First-principles data

* Y3Ru2Al9 (Immm), neutral vacancy on the Y sublattice (VY) (17-fold site), 42 atoms/cell: TPSS average DOS within approximately ±0.4 eV of the Fermi level 0.476 states/eV per atom
* CaPb3 (Pm-3m), neutral vacancy on the Ca sublattice (VCa), 32 atoms/cell: r²SCAN (remark: doubtful) average DOS within approximately ±0.4 eV of the Fermi level 0.521 states/eV per atom